Computed values

LDA+U gives AlVO4 (F-43m) a conventional cell volume (24 atoms) of 503.1 Å³.

r²SCAN gives CaSc5Se6 (C2/m) a volume of the conventional unit cell of 506.4 Å³, a number of formula units Z of 2 and a volume per atom of 21.10 Å³.

r²SCAN gives LaY3Hf2Ta2N10 (Pm) a unit-cell volume of 238.3 Å³ and a number of formula units Z of 1.

GGA-PBEsol gives BiGa2Sb (No. 115) a volume of the unit cell (4 atoms) of 120.3 Å³ and a volume per atom of 30.07 Å³.

r²SCAN predicts that Zn3TeSe2 (No. 156) has a unit-cell volume (12 atoms) of 295.9 Å³.

r²SCAN gives Fe2RhPt (I4/mmm) a cell volume V of 108.2 Å³ and a number of formula units Z of 2.

r²SCAN predicts that Pa4UOs3 (Im-3m) has a unit cell volume (Z = 2) of 325.9 Å³.

AM05 predicts that Mg7BaO8 (No. 187) has a volume of the unit cell (Z = 1) of 182.3 Å³.